Calculated properties

Be2SnSiAs4 (I-4, tetragonal), substitutional vanadium on the silicon site; the study of a defect (r2SCAN, along one configuration coordinate); full width at half maximum of the defect emission at 300 K: 0.21 eV; Huang-Rhys factor of the defect: 2.9